DFT results

Task: estimate the r²SCAN+SOC result for free carriers (electrons) in cesium sulfide (Pnma).
Answer: Seebeck coefficient at 600 K (doping 1e+18 per cm³) -495 μV/K, Seebeck coefficient at 600 K (doping 1e+19 per cm³) -304 μV/K, Seebeck coefficient at 600 K (doping 1e+20 per cm³) -150 μV/K and Seebeck coefficient at 600 K (doping 1e+21 per cm³) -42 μV/K